{"formula": "Ni2Cu3", "sg": "I4/mmm", "xc": "PBEsol", "unit cell volume [Å³]": 108.9, "number of atoms in the cell": 10}
{"formula": "TiV3", "sg": "P4/nmm", "xc": "HSEsol", "unit cell volume (8 atoms) [Å³]": 109.9}
{"formula": "Ca2Pb7F18", "sg": "P4_2/mnm", "xc": "PBEsol", "unit cell volume [Å³]": 875.9, "number of formula units Z": 2}
{"formula": "Hf3Sb", "sg": "Pm-3n", "xc": "PBE", "unit cell volume [Å³]": 173.8, "number of atoms in the cell": 8}
{"formula": "Ge4S2SeTe", "sg": "R3m", "xc": "PBEsol", "unit cell volume (hexagonal axes) [Å³]": 518.6, "number of atoms in the cell": 24}
{"formula": "CoIn2Ni", "sg": "P4/mmm", "xc": "PBE", "unit cell volume (4 atoms) [Å³]": 62.31}
{"formula": "GaS", "sg": "Cm", "xc": "HSE06+D3(BJ)", "unit cell volume [Å³]": 166.5, "number of formula units Z": 4}
{"formula": "SnSe2", "sg": "P4_2/mnm", "xc": "PET-OMAD-S+D3(BJ) (machine-learned potential)", "unit cell volume (6 atoms) [Å³]": 158.3}
{"formula": "Cu2CdHfS2Se2", "sg": "Fmm2", "xc": "r2SCAN", "unit cell volume (Z = 4) [Å³]": 724.0}
{"formula": "SnHg2SeTe2", "sg": "P3m1", "xc": "rev-vdW-DF2", "unit cell volume [Å³]": 166.8, "number of atoms in the cell": 6}
{"formula": "In2SbP", "sg": "P-4m2", "xc": "PBEsol", "unit cell volume (4 atoms) [Å³]": 119.1}
{"formula": "Y2CBr2", "sg": "R-3m", "xc": "LDA", "unit cell volume (hexagonal axes) [Å³]": 332.4, "number of formula units Z": 3}
{"formula": "Rh2Ni7", "sg": "Fmmm", "xc": "SevenNet-l3i5 (machine-learned potential)", "unit cell volume [Å³]": 421.5, "number of formula units Z": 4}
{"formula": "defect stannite ZnIn2Se4", "xc": "LDA", "unit cell volume (14 atoms) [Å³]": 363.1}
{"formula": "BAl3P2As2", "sg": "Cmm2", "xc": "MS1", "unit cell volume (16 atoms) [Å³]": 310.0}
{"formula": "TiMoAl", "sg": "F-43m", "xc": "EAM (force field)", "unit cell volume [Å³]": 256.4, "number of formula units Z": 4}